Calculations on orthorhombic Ca3P4 (Fdd2, orthorhombic) with r2SCAN meta-GGA yield a strongest Raman line of 335 cm-1, a strongest Raman line percent of area of 23, a strongest Raman line efficiency of 6500 ×10⁻⁹ per cm per sr, a total Raman efficiency of 28000 ×10⁻⁹ per cm per sr and a mean electronic permittivity of 9.52.

Calculations on rhombohedral Ca2YBiO6 (R3, rhombohedral) with r2SCAN meta-GGA yield a strongest Raman line of 642 cm-1, a strongest Raman line percent of area of 48, a strongest Raman line efficiency of 600 ×10⁻⁹ per cm per sr, a total Raman efficiency of 1300 ×10⁻⁹ per cm per sr and a mean electronic permittivity of 4.14.